DFT results

## monoclinic UGa₂InCl₈ (P2/m, #10)
DFT-HSE06 results
calculated minimum direct band gap: 1.65 eV